Calculated properties

| crystal | space group | method | remark | magnetic moment per formula unit [μB] |
|---|---|---|---|---|
| ZrRh$_2$Pt$_8$ | C2/m, monoclinic | r²SCAN | - | 2.33 |
| Sr$_2$SnN | Cmcm, orthorhombic | rev-vdW-DF2 | - | 0.00 |
| Sm3GeC | Pm-3m | r²SCAN | 4f moments left out | 0.00 |
| Ti2VZn2 | C2/m | r²SCAN | - | 0.00 |